Simulation summary

Q: What does r2SCAN meta-GGA give for Co₃GdB₂ (P6/mmm)?
A: The shear modulus μ is 134 GPa and the Young's modulus of elasticity is 330 GPa.

Task: estimate the r2SCAN meta-GGA result for Ga₂ZnTeO₆ (C2/c).
Answer: shear modulus μ 46.6 GPa, Young's modulus of elasticity 123 GPa, Poisson ratio (ν) 0.31, density ρ 5.90 g cm⁻³, bulk modulus under hydrostatic loading 107 GPa and universal anisotropic index 0.65

Task: estimate the r2SCAN+rVV10 result for LiNbO3-type magnesium metastannate.
Answer: shear modulus μ 100 GPa and Young's modulus of elasticity 252 GPa

Q: What does r2SCAN meta-GGA give for PdSi₆₄ (R3̄m)?
A: The shear modulus μ is 67.0 GPa, the Young's modulus of elasticity is 163 GPa, the Poisson ratio (ν) is 0.22, the density ρ is 2.42 g cm⁻³, the bulk modulus under hydrostatic loading is 96.9 GPa and the universal anisotropic index is 0.21.

Task: estimate the r2SCAN meta-GGA result for Ruddlesden-Popper Ba2PbO4 (I4/mmm).
Answer: shear modulus μ 48 GPa and Young's modulus of elasticity 123 GPa

Q: What does r2SCAN meta-GGA give for uranium(VI) oxide (C2/c)?
A: The shear modulus μ is 44 GPa and the Young's modulus of elasticity is 116 GPa.

Task: estimate the r2SCAN meta-GGA result for Na₆Lu₈O₁₈ (P2₁/c).
Answer: shear modulus μ 51 GPa and Young's modulus of elasticity 131 GPa

Task: estimate the r2SCAN+rVV10 result for In₂Sb (P3̄m1).
Answer: shear modulus μ 16.9 GPa, Young's modulus of elasticity 44.6 GPa, Poisson ratio (ν) 0.32, density ρ 6.83 g cm⁻³, bulk modulus under hydrostatic loading 41.8 GPa and universal anisotropic index 0.39